Calculated properties

DFT-LDA run on chalcopyrite silver gallium diselenide finished: volume of the conventional unit cell = 380.4 Å³, number of formula units Z = 4
DFT (PBEsol) run on CuAu-ordered GaP₀.₅As₀.₅ [P-4m2, tetragonal] finished: volume of the conventional unit cell (4 atoms) = 85.33 Å³, volume per atom = 21.33 Å³
PET-OMAD-S (machine-learned potential) run on hexagonal tripotassium antimonide finished: volume of the conventional unit cell (8 atoms) = 333.3 Å³
r2SCAN meta-GGA run on triclinic AlY₃La₄O₁₂ [P-1, triclinic] finished: volume of the conventional unit cell = 285.0 Å³, number of formula units Z = 1
r2SCAN meta-GGA run on trigonal GaBiAu₂O₄ [P-3m1, trigonal] finished: volume of the conventional unit cell (Z = 1) = 118.0 Å³
r²SCAN+rVV10 run on WRh3As5 [P21] finished: volume of the conventional unit cell (72 atoms) = 1177 Å³
r2SCAN meta-GGA run on monoclinic Nb₄CsO₁₀ [C2/m, monoclinic] finished: volume of the conventional unit cell = 505.2 Å³, number of formula units Z = 2, volume per atom = 16.84 Å³
vdW-DF3-opt2 run on trigonal PdCu [P3m1, trigonal] finished: volume of the conventional unit cell = 53.61 Å³, number of atoms in the cell = 4
rigid-ion Morse (force field) run on orthorhombic ZrSnSi₂O₈ [Pmmm, orthorhombic] finished: volume of the conventional unit cell = 125.3 Å³, number of formula units Z = 1
r2SCAN meta-GGA run on hexagonal La₅Sb₃ [P6₃/mcm, hexagonal] finished: volume of the conventional unit cell = 530.9 Å³, number of formula units Z = 2
HSE06 hybrid DFT run on tetragonal GaIr₂Mn [P4/mmm, tetragonal] finished: volume of the conventional unit cell (Z = 1) = 55.95 Å³, volume per atom = 13.99 Å³
r2SCAN meta-GGA run on orthorhombic Al₄CuAgPt₂ [Pmm2, orthorhombic] finished: volume of the conventional unit cell = 118.1 Å³, number of formula units Z = 1